PBEsol predicts that tetragonal Sn2Cd2SeS3 [I4/mmm, tetragonal] has a conventional cell volume of 356.6 Å³, a number of atoms in the cell of 16 and a volume per atom of 22.29 Å³.
r2SCAN predicts that Zn2SiS4 [I-4] has a conventional cell volume (Z = 2) of 280.6 Å³ and a volume per atom of 20.04 Å³.